Computed values

crystal & symmetry & system & functional & result \\
\hline
tetragonal As2CrMg & I-42d & - & DFT (PBE) & formation energy per atom 0.0 eV atom⁻¹ \\
orthorhombic Ga2P4SnZn & Pmm2 & - & HSE06 hybrid DFT & theoretical band gap 1.6 eV \\
orthorhombic Li2Mn3N3 & Pmmn & double counting: following, kelvin: 600 & PBEsol+DMFT at 600 K, paramagnetic & paramagnetic DMFT band gap 0.0 eV; largest long-lived local moment along one axis in paramagnetic DMFT 3.8 μB; largest DMFT instantaneous on-site magnetic moment (z component) 4.02 μB \\
rhombohedral AsClRa2 & R-3m & - & G0W0 from r2SCAN (with r2SCAN's spin-orbit coupling added) & theoretical spin-orbit-corrected G0W0 minimum direct gap 2.14 eV; theoretical E_g,dir − E_g (G0W0+SOC) 0.07 eV \\
monoclinic N8Ti7Zr & P2/m & - & revPBE & DOS near E_F (about ±0.4 eV) 0.404 states/eV per atom \\
monoclinic EuTl3 & C2/m & - & r2SCAN meta-GGA & ρ_calc 10.71 g/cm^3; E_hull (compound itself excluded from the hull) 61 meV/atom; energy of cohesion 2.39 eV atom⁻¹; density of states at the Fermi level 0.48 per eV per atom \\
tetragonal AlCSiZr & P4/mmm & - & DFT (PBEsol) & ρ_calc 4.255 g/cm^3; average nearest-neighbor distance 2.401 Å; length of lattice vector a 3.396 Å; unit-cell parameter c 5.356 Å; mean Al-site bond distance (CN = 6) 2.494 Å \\
monoclinic O6PbSrTaTl & P2_1 & - & r2SCAN meta-GGA & ρ_calc 9.04 g/cm^3; E_hull (compound itself excluded from the hull) 45 meV/atom; energy of cohesion 5.40 eV atom⁻¹ \\